## Ag6 Cl5 F1 (C2/m)
r2SCAN results
average volume of silver atoms by Bader partitioning: 18.9 Å^3
average volume of chlorine atoms by Bader partitioning: 23.0 Å^3
average volume of fluorine atoms by Bader partitioning: 12.7 Å^3

## Au1 Sn4 Sr1 (Cmcm)
r2SCAN results
average volume of strontium atoms by Bader partitioning: 20.5 Å^3
average volume of gold atoms by Bader partitioning: 26.1 Å^3
average volume of tin atoms by Bader partitioning: 29.9 Å^3